Simulation summary

Task: estimate the r2SCAN result for AgLaSi (P63mc).
Answer: mean interband ε2 from 800 to 2500 nm 22

Q: What does r2SCAN give for AuCuZr2 (P4mm)?
A: The mean interband ε2 from 800 to 2500 nm is 19.